Computed values

* trigonal lanthanum copper sulfide (LaCu$_{3}$S$_{3}$) (P$\bar{3}$1m), at 300 K: r²SCAN lattice thermal conductivity κ$_{L}$ of an individual 100 nm crystallite along the a axis 1.3 W m-1 K-1, b-axis lattice thermal conductivity of a single 100 nm grain 1.3 W m-1 K-1, lattice thermal conductivity along the c axis within a single 100 nm grain 1.1 W m-1 K-1
* rhombohedral manganese palladium oxide (Mn$_{3}$PdO$_{8}$) (R$\bar{3}$m), at 600 K: r2SCAN+U+rVV10 lattice thermal conductivity κ$_{L}$ of an individual 100 nm crystallite along the a axis 32 W m-1 K-1, b-axis lattice thermal conductivity of a single 100 nm grain 32 W m-1 K-1, lattice thermal conductivity along the c axis within a single 100 nm grain 1.6 W m-1 K-1